Simulation summary

r2SCAN+U run on BaNiTeO6 (P312), at 300 K finished: lattice thermal conductivity along the a axis = 11 W m-1 K-1, lattice thermal conductivity along [010] = 11 W m-1 K-1, κL,c = 5.2 W m-1 K-1
r2SCAN+rVV10 run on K2CdGeSe4 (#82) finished: in-plane electron effective mass m*ab = 0.31 m0, effective electron mass in the c direction = 0.36 m0
r2SCAN+rVV10 run on C34H28O2 (P-1) finished: heat of formation = -0.05 eV/atom
r2SCAN meta-GGA run on CaPt3B (#187) finished: calculated band gap in the presence of spin-orbit coupling = 0.00 eV
r2SCAN+rVV10 run on C20H6F10N2 (#2) finished: EFG Vzz (N) = -10.1 ×10²¹ V/m², EFG asymmetry parameter η at the N site = 0.27, absolute value of the nuclear quadrupole coupling constant of nitrogen = 4.99 MHz, highest-frequency N NQR line = 4.08 MHz
r2SCAN meta-GGA run on Sc2In3AlN6 (#12) finished: volume per atom = 11.5 Å^3/atom
DFT (PBEsol) run on Y4Hf2ZrO12 (P1) finished: calculated VBM–CBM gap = 4.39 eV
DFT-LDA run on Hf2VW (#225), using the Nb2VW cell parameters finished: net magnetization = 0.21 μB/atom
r2SCAN+rVV10 run on Na3LaS3 (#148) finished: calculated lowest direct bandgap = 3.60 eV
r2SCAN meta-GGA run on Ta3GaC2 (#194), dilute limit of Si doping (remark: it replaces Ga; with a chemical potential of -0.29 eV for the replaced atom) finished: solution energy relative to the elemental solute = 0.05 eV
r2SCAN+rVV10 run on LaPdTe (#187) finished: heat of formation = -1.30 eV/atom
r2SCAN meta-GGA run on Ca3Al3TaSi2O14 (#150) finished: powder d_eff = 0.56 pm/V, max. d_SHG (all polarizations parallel) = 0.81 pm/V, Miller coefficient = 0.062 pm/V
r2SCAN meta-GGA run on WC (#109) finished: −ΔE_rxn with solid Ni = 0.00 eV per Ni atom, mass of Ni taken up in step 1 relative to initial sample mass = 0.0 %
HSE06 hybrid DFT run on 2H-WS2 (P63/mmc), W vacancy (remark: another spin is within 0.1 eV) finished: net spin moment at charge -2 = 2 μB
PET-MAD-S 1.6 (machine-learned potential) run on CsCaBN2 (#119) finished: heat of formation = -0.61 eV/atom
r2SCAN+rVV10 run on HfP2S6 (#43) finished: calculated Eg^dir (with SOC) = 2.65 eV